| Formula | Space group | Theory | Result |
|---|---|---|---|
| CoGeNiSi | Pmn2_1, No. 31 | DFT (PBEsol) | volume of the conventional unit cell (Z = 2) 97.85 Å³ |
| Pb2CaTa3O9 (lead calcium tantalum oxide) | P4/mmm, No. 123 | DFT (PBEsol) | volume of the conventional unit cell (Z = 1) 195.1 Å³ |
| molybdenum | - | LAK | volume of the conventional unit cell (2 atoms) 32.64 Å³ |
| CoCuAl | P3m1 | DFT (PBEsol) | volume of the conventional unit cell (Z = 1) 35.78 Å³ |
| Ti3PtB4 (titanium platinum boride) | Pmmm, No. 47 | DFT (r2SCAN) | volume of the conventional unit cell (Z = 1) 82.33 Å³ |
| intermetallic Sc4Ir3 | R-3m, No. 166 | hybrid DFT (HSE06) | volume of the conventional unit cell (hexagonal axes, 21 atoms) 389.3 Å³; volume per atom 18.54 Å³ |
| O6Si2Ti | C2/c, No. 15 | rigid-ion Morse (force field) | volume of the conventional unit cell (36 atoms) 414.9 Å³; volume per atom 11.53 Å³ |
| Cu2PdO3 (copper palladium oxide) | Cccm, No. 66 | r2SCAN+U+rVV10 | volume of the conventional unit cell 268.8 Å³; number of formula units Z 4 |
| Cr3Zn3O8 (chromium zinc oxide) | R-3m, No. 166 | DFT (PBEsol) | volume of the conventional unit cell (hexagonal axes, Z = 3) 431.8 Å³ |
| intermetallic CuAl | Pm-3m, No. 221 | EAM (force field) | volume of the conventional unit cell 27.99 Å³; number of atoms in the cell 2 |
| Br2Cl2Cs2I2Sn | Fmmm, No. 69 | DFT (r2SCAN) | volume of the conventional unit cell (Z = 4) 1392 Å³ |
| GaSiO3 | P-31m | DFT (PBEsol) | volume of the conventional unit cell (Z = 2) 115.8 Å³; volume per atom 11.58 Å³ |
| Sc6Sn2N | Fm-3m | DFT (LDA) | volume of the conventional unit cell 675.1 Å³; number of formula units Z 4 |
| intermetallic MgCu2Al | C2/m, No. 12 | optPBE-vdW | volume of the conventional unit cell (Z = 2) 115.2 Å³; volume per atom 14.40 Å³ |
| Sr2ScTaO6 (strontium scandium tantalum oxide) | P4/mmm, No. 123 | DFT (PBEsol) | volume of the conventional unit cell (10 atoms) 132.1 Å³ |
| intermetallic Au2In3Ag | P-4m2, No. 115 | DFT (LDA) | volume of the conventional unit cell (Z = 1) 130.1 Å³; volume per atom 21.68 Å³ |
| SbSe3Ta3 | P6_3/m, No. 176 | r2SCAN+rVV10 | volume of the conventional unit cell 317.5 Å³; number of formula units Z 2 |
| CdCl2F2Rb2 | I4/mmm, No. 139 | r2SCAN+rVV10 | volume of the conventional unit cell 323.3 Å³; number of formula units Z 2 |
| La2Pd2Au3 | C2/m | SOGGA | volume of the conventional unit cell 288.0 Å³; number of formula units Z 2 |
| wurtzite-stannite Cu2GeHgS4 | - | DFT (PBEsol) | volume of the conventional unit cell 311.2 Å³; number of formula units Z 2 |
| orthorhombic BaBr2 | Pnma | DFT (r2SCAN) | volume of the conventional unit cell 414.6 Å³; number of formula units Z 4 |
| Co3Al3Si4 (cobalt aluminum silicide) | Im-3m, No. 229 | DFT (r2SCAN) | volume of the conventional unit cell (Z = 4) 519.2 Å³ |
| Ge3SeSn2Te4 | I4mm, No. 107 | PET-OMAD-S (machine-learned potential) | volume of the conventional unit cell 546.1 Å³; number of atoms in the cell 20 |
| La4As2SSe2 | C2/m | DFT (PBEsol) | volume of the conventional unit cell (18 atoms) 488.9 Å³ |